Computed values

According to r2SCAN, In3GeO6 [Cmc21] has an elastic stiffness constant C44 of 30.3 GPa, an elastic stiffness constant C55 of 47.5 GPa and an elastic stiffness constant C66 of 39.8 GPa.
At the r2SCAN level, Zr4GaGe7 (zirconium gallium germanide) [I-4m2] shows an elastic stiffness constant C11 of 231 GPa, an elastic stiffness constant C12 of 86.4 GPa, an elastic stiffness constant C13 of 65.0 GPa, an elastic stiffness constant C33 of 177 GPa, an elastic stiffness constant C44 of 83.3 GPa and an elastic stiffness constant C66 of 112 GPa.
According to r2SCAN, Ca2Ir2Ge (calcium iridium germanide) [C2/c] has an elastic stiffness constant C11 of 190 GPa, an elastic stiffness constant C12 of 76.4 GPa, an elastic stiffness constant C13 of 96.7 GPa, an elastic stiffness constant C22 of 119 GPa, an elastic stiffness constant C23 of 62.8 GPa and an elastic stiffness constant C33 of 163 GPa.
According to r2SCAN+U, LaMgCrSnO6 [Pc] has an elastic stiffness constant C44 of 79.9 GPa, an elastic stiffness constant C55 of 87.7 GPa, an elastic stiffness constant C66 of 92.4 GPa, an elastic stiffness constant C15 of -0.3 GPa, an elastic stiffness constant C25 of -0.3 GPa and an elastic stiffness constant C35 of 1.5 GPa.
At the r2SCAN level, T2 phase W5SiB2 shows an elastic stiffness constant C11 of 534 GPa, an elastic stiffness constant C12 of 195 GPa, an elastic stiffness constant C13 of 241 GPa, an elastic stiffness constant C33 of 487 GPa, an elastic stiffness constant C44 of 199 GPa and an elastic stiffness constant C66 of 143 GPa.
According to r2SCAN, CaBe2Ge2-type SmNi2As2 has an elastic stiffness constant C11 of 197 GPa, an elastic stiffness constant C12 of 91.6 GPa, an elastic stiffness constant C13 of 102 GPa, an elastic stiffness constant C33 of 208 GPa, an elastic stiffness constant C44 of 66.8 GPa and an elastic stiffness constant C66 of 45.4 GPa.
According to r2SCAN, Zr9S2 (zirconium sulfide) [I41/amd] has an elastic stiffness constant C11 of 171 GPa, an elastic stiffness constant C12 of 74.4 GPa, an elastic stiffness constant C13 of 82.1 GPa, an elastic stiffness constant C33 of 185 GPa, an elastic stiffness constant C44 of 60.7 GPa and an elastic stiffness constant C66 of 54.8 GPa.
According to r2SCAN, orthorhombic CoSe2 has an elastic stiffness constant C44 of 52.1 GPa, an elastic stiffness constant C55 of 37.0 GPa and an elastic stiffness constant C66 of 60.0 GPa.